Computed values

We ran r²SCAN on Zr₆AgBi₂ (space group P6̄2m) and found that its bulk modulus is 109 GPa.